DFT results

At the r2SCAN+rVV10 level, triclinic Li4Mg3Zn9In4S20 in P1 shows a volume of the conventional unit cell of 839.2 Å³ and a number of atoms in the cell of 40.

According to r2SCAN+D4, monoclinic Sc4Hf3S12 in C2/m has a volume of the conventional unit cell of 833.0 Å³ and a number of atoms in the cell of 38.

At the DFT-PBEsol level, trigonal YScN2 in P3m1 shows a volume of the conventional unit cell of 60.49 Å³, a number of formula units Z of 1 and a volume per atom of 15.12 Å³.

At the DFT (r2SCAN) level, hexagonal Ge3P4 in P63/m shows a volume of the conventional unit cell (Z = 2) of 329.9 Å³.

According to hybrid DFT (HSE06), cubic Zr3Ga in Pm-3m has a volume of the conventional unit cell of 81.91 Å³ and a number of atoms in the cell of 4.

At the DFT-PBEsol level, orthorhombic SrMg2Zr2O7 in Imm2 shows a volume of the conventional unit cell of 301.3 Å³, a number of formula units Z of 2 and a volume per atom of 12.55 Å³.

At the rev-vdW-DF2 level, cubic CuGaSn in F-43m shows a volume of the conventional unit cell (12 atoms) of 233.4 Å³ and a volume per atom of 19.45 Å³.

According to DFT (r2SCAN), Y5Zn2Ga in I4/mcm has a volume of the conventional unit cell (Z = 4) of 822.7 Å³.

According to DFT-PBE, orthorhombic CaZnO2 in Cmmm has a volume of the conventional unit cell (16 atoms) of 248.6 Å³.

At the DFT (r2SCAN) level, orthorhombic Hf2Ag in Cmmm shows a volume of the conventional unit cell (12 atoms) of 240.8 Å³ and a volume per atom of 20.07 Å³.

According to DFT (LDA), MgAg2GeS4 in P-42m has a volume of the conventional unit cell (Z = 1) of 172.0 Å³.

According to DFT-PBEsol, orthorhombic MnFe4Ni2Ga in Amm2 (remark: doubtful) has a volume of the conventional unit cell (Z = 2) of 176.2 Å³.

At the r2SCAN+rVV10 level, tetragonal NaAlS2 in I4/mcm shows a volume of the conventional unit cell (16 atoms) of 313.3 Å³ and a volume per atom of 19.58 Å³.

According to r2SCAN+rVV10, monoclinic RbPb2YCl8 in P2/m has a volume of the conventional unit cell of 381.8 Å³ and a number of formula units Z of 1.

According to DFT (r2SCAN), Mg8Pt6Sb in R-3 has a volume of the conventional unit cell (hexagonal axes, 45 atoms) of 838.8 Å³.

At the DFT-PBEsol level, monoclinic Sc4Ta3NbO16 in C2 shows a volume of the conventional unit cell of 556.2 Å³, a number of atoms in the cell of 48 and a volume per atom of 11.59 Å³.

At the DFT-PBEsol level, orthorhombic Na3Sr(SO4)2F in Fmm2 shows a volume of the conventional unit cell (Z = 4) of 835.2 Å³.

According to DFT (r2SCAN), Mg4CdZnO6 in C2/m has a volume of the conventional unit cell of 240.7 Å³ and a number of atoms in the cell of 24.

According to HISS, orthorhombic Fe5Ru4Si3 in Imm2 has a volume of the conventional unit cell (24 atoms) of 296.0 Å³ and a volume per atom of 12.33 Å³.

At the DFT (r2SCAN) level, monoclinic BaCu5S4 in Cm shows a volume of the conventional unit cell (20 atoms) of 358.4 Å³.

At the DFT (r2SCAN) level, Y2Ir3Si5 in Cmc21 shows a volume of the conventional unit cell of 657.2 Å³, a number of atoms in the cell of 40 and a volume per atom of 16.43 Å³.

At the DFT-PBEsol level, orthorhombic SrLuCuS3 in Cmcm shows a volume of the conventional unit cell of 486.1 Å³, a number of atoms in the cell of 24 and a volume per atom of 20.26 Å³.

At the DFT (r2SCAN) level, orthorhombic HfNiSi2 in Pmn21 shows a volume of the conventional unit cell of 111.3 Å³ and a number of atoms in the cell of 8.

According to MACE-MPA-0 (machine-learned potential), trigonal SnGe6C in P3m1 has a volume of the conventional unit cell (Z = 1) of 175.9 Å³ and a volume per atom of 21.99 Å³.

At the DFT-PBEsol level, CdGePAs in P1 shows a volume of the conventional unit cell of 376.2 Å³ and a number of formula units Z of 4.

According to DFT (r2SCAN), cubic SrSn3 in Pm-3m has a volume of the conventional unit cell of 113.7 Å³ and a number of atoms in the cell of 4.

At the DFT-PBEsol level, orthorhombic FeCo4Pd3Pt2 in Pmmm shows a volume of the conventional unit cell (Z = 1) of 128.7 Å³ and a volume per atom of 12.87 Å³.

At the DFT (LDA) level, orthorhombic Cu2CdSiS4 in Pmn21 shows a volume of the conventional unit cell (16 atoms) of 289.4 Å³.

At the PET-OMat-S (machine-learned potential) level, Fe14CoCd in Cmmm shows a volume of the conventional unit cell (32 atoms) of 386.8 Å³.

According to DFT (r2SCAN), monoclinic UZr3N4 in P2/c has a volume of the conventional unit cell of 202.7 Å³, a number of formula units Z of 2 and a volume per atom of 12.67 Å³.

According to DFT-PBEsol, orthorhombic Al3As2Sb in Imm2 has a volume of the conventional unit cell (12 atoms) of 297.6 Å³.

According to r2SCAN+rVV10, tetragonal U2PdC2 in I4/mmm has a volume of the conventional unit cell of 157.0 Å³ and a number of formula units Z of 2.